Computed values

Crystal  Space group  Theory  Result
Pd5Pt2Ag2  P-1  DFT-r2SCAN  average Bader charge of Pd 0.00 e; average Bader charge of Pt -0.19 e; average Bader charge of Ag 0.18 e
C15H19IN2O4S2  P1  r²SCAN+rVV10  average Bader charge of C 0.19 e; average Bader charge of H 0.11 e; average Bader charge of O -1.29 e; average Bader charge of N -1.38 e; average Bader charge of S 1.89 e; average Bader charge of I -0.71 e
VNi2Pt2  C2/m  DFT-r2SCAN  average Bader charge of V 1.33 e; average Bader charge of Ni 0.06 e; average Bader charge of Pt -0.72 e
CuSeF  C2/m  r²SCAN+rVV10  average Bader charge of Cu 0.82 e; average Bader charge of Se -0.06 e; average Bader charge of F -0.76 e
Cd2(OH)3Cl  Pnma  DFT-r2SCAN  average Bader charge of Cd 1.34 e; average Bader charge of O -1.24 e; average Bader charge of H 0.58 e; average Bader charge of Cl -0.71 e
CaSn3Se4  Pm  r²SCAN+rVV10  average Bader charge of Ca 1.51 e; average Bader charge of Sn 0.90 e; average Bader charge of Se -1.05 e
Rb2CdZn2O4  C2/m  DFT-r2SCAN  average Bader charge of Rb 0.83 e; average Bader charge of Cd 1.17 e; average Bader charge of Zn 1.18 e; average Bader charge of O -1.30 e
MnGa2I2Cl6  C2/m  r²SCAN+U+rVV10  average Bader charge of Mn 1.46 e; average Bader charge of Ga 1.46 e; average Bader charge of I -0.33 e; average Bader charge of Cl -0.62 e